Calculated properties

DFT-r2SCAN gives Sc5Hf6N12 in C2/m, monoclinic a volume of the unit cell (Z = 2) of 544.6 Å³. PET-OMat-S (machine-learned potential) gives LaSbTe in P4/nmm, tetragonal a unit cell volume of 188.6 Å³ and a number of atoms in the cell of 6. MACE-MPA-0 (machine-learned potential) gives GaAl3N4 in Cm, monoclinic a unit cell volume (16 atoms) of 175.0 Å³. SevenNet-0 (machine-learned potential) gives PbSrHf2O6 in Fm-3m a conventional cell volume of 571.1 Å³, a number of atoms in the cell of 40 and a volume per atom of 14.28 Å³. r²SCAN+rVV10 predicts that CaY2Te3 in Immm, orthorhombic has a cell volume of 356.0 Å³ and a number of formula units Z of 2. DFT-r2SCAN gives KWTeO6 in P-31c, trigonal a unit-cell volume (18 atoms) of 288.5 Å³. PET-OMat-S (machine-learned potential) gives YRh2B2C in Fmmm, orthorhombic a conventional cell volume (24 atoms) of 297.1 Å³. DFT-r2SCAN gives Rh3Pt3Sn2 in Pmmm a volume of the conventional unit cell (8 atoms) of 125.2 Å³ and a volume per atom of 15.65 Å³. DFT (LDA) predicts that aluminum niobate (AlNbO4) in P-4m2, tetragonal has a volume of the conventional unit cell of 56.97 Å³ and a number of atoms in the cell of 6. MACE-MPA-0 (machine-learned potential) gives ScAl2SiNO in R-3m, rhombohedral (remark: doubtful: it relaxed to a cell whose proportions differ from the given one's by over 8%) a cell volume V (hexagonal axes, 36 atoms) of 500.3 Å³. DFT-r2SCAN predicts that KO2I in C2/c has a unit cell volume of 343.1 Å³ and a number of atoms in the cell of 16. SCAN gives ScBiO4 in Cmmm, orthorhombic a unit-cell volume of 154.9 Å³ and a number of atoms in the cell of 12. MS-PBEl gives HfCdGa2 in P4/mmm, tetragonal a cell volume (Z = 1) of 71.67 Å³ and a volume per atom of 17.92 Å³. DFT-r2SCAN gives CaMnHf2Se6 in C2/m a unit cell volume (Z = 6) of 1573 Å³. PET-OMAD-S+D3(BJ) (machine-learned potential) gives W2MoS3Se3 in Cm a unit cell volume of 317.9 Å³ and a number of formula units Z of 2. vdW-DF-cx gives α-magnesium hydride a unit cell volume of 61.50 Å³ and a number of atoms in the cell of 6. DFT-r2SCAN predicts that Ba3Mn2IrO9 in R-3m, rhombohedral has a cell volume (hexagonal axes, Z = 3) of 598.5 Å³. MS2 gives PtO2 in Pa-3 a cell volume V (Z = 4) of 119.3 Å³ and a volume per atom of 9.942 Å³. vdW-DF-cx gives tetragonal germanium disulfide in I-42d, tetragonal a unit cell volume of 276.7 Å³, a number of atoms in the cell of 12 and a volume per atom of 23.06 Å³. MACE-MPA-0 (machine-learned potential) predicts that Nb3V3C5N in P4/mmm has a cell volume of 123.3 Å³ and a number of formula units Z of 1. MACE-MPA-0 (machine-learned potential) gives lanthanum tantalate (LaTaO4) in I-4m2, tetragonal a cell volume of 197.4 Å³ and a number of atoms in the cell of 12. DFT-r2SCAN predicts that Rb2AgLuF6 in I4/m, tetragonal has a unit cell volume (20 atoms) of 361.6 Å³. r²SCAN+D3(BJ)-ATM gives YAu8Al2 in C2/m, monoclinic a unit-cell volume of 396.7 Å³, a number of atoms in the cell of 22 and a volume per atom of 18.03 Å³. DFT-PBEsol predicts that TaPtSi in Pnma, orthorhombic has a cell volume V (12 atoms) of 179.0 Å³.